Simulation summary

Task: estimate the r2SCAN+rVV10 result for RhF3(10-14) on a Ba3As14(010) substrate.
Answer: work of interfacial separation 2.44 J m-2, shortest interatomic distance across the interface 2.29 Å and interface dipole (ID) 2.53 eV

Q: What does r²SCAN give for CaMgSe2 [R-3m] (at T = 600 K)?
A: The κph ∥ a is 2.5 W/m·K, the LTC along the b-axis is 2.5 W/m·K and the LTC along the c-axis is 3.0 W/m·K.

Task: estimate the r²SCAN result for MgIr4B4 [P42/nmc].
Answer: volume 11.5 Å³/atom

Task: estimate the r²SCAN result for BaNiSn [P21/c].
Answer: Ba-site Vzz 3.76 ×10²¹ V/m², (Vxx − Vyy)/Vzz at the Ba site 0.84, Ba quadrupolar coupling constant CQ (absolute value) 21.5 MHz, Ba NQR frequency ν_NQR (highest line) 11.9 MHz, Ni-site Vzz 2.78 ×10²¹ V/m² and (Vxx − Vyy)/Vzz at the Ni site 0.85

Task: estimate the r²SCAN result for LaCoN3 [P-1].
Answer: volume 15.4 Å³/atom

Q: What does r²SCAN give for NiAs-type MnSb [P63/mmc]?
A: The density is 6.77 g/cc, the decomposition energy (negative if stable) is -36 meV/atom, the cohesive energy Ec is 3.11 eV atom⁻¹ and the DOS at EF is 0.41 per eV per atom.
In the lab, MnSb (P63/mmc) shows a density of 6.9 g/cm³.

Task: estimate the r²SCAN result for Fe2Co5 [Immm] (remark: doubtful: it includes the strain energy of another functional's geometry).
Answer: formation energy per atom 0.00 eV atom⁻¹

Q: What does GGA-PBEsol give for LuPd2Ag [P4/mmm] (fixed ScPd2Ag cell)?
A: The softest optical mode frequency at q = 0 (negative if unstable) is 124.6 cm^-1.

Task: estimate the r2SCAN+U result for LiCo(CO3)2 [R-3].
Answer: Co quadrupolar coupling constant CQ (absolute value) 1.48 MHz, Co NQR frequency ν_NQR (highest line) 0.318 MHz, C-site Vzz 2.90 ×10²¹ V/m², (Vxx − Vyy)/Vzz at the C site 0.00, O-site Vzz 12.5 ×10²¹ V/m² and (Vxx − Vyy)/Vzz at the O site 0.89

Q: What does HSE give for NbNiGe [P6_3mc]?
A: The formation energy per atom is -0.51 eV atom⁻¹.

Q: What does PET-MAD-S 1.6+D3(BJ) (machine-learned potential) give for Mg8SeSTe6 [Pm] ([010] axis strained by +2%, remaining dimensions unchanged)?
A: The softest optical mode frequency at q = 0 (negative if unstable) is 43.87 cm^-1.

Q: What does GGA-PBEsol give for ZnS2O7 [P-1]?
A: The density is 2.958 g/cc, the mean nearest-neighbour distance is 1.530 Å, the length of lattice vector a is 4.909 Å, the lattice constant b is 6.902 Å, the c-axis lattice parameter is 8.308 Å and the mean Zn-site bond distance (CN = 6) is 2.066 Å.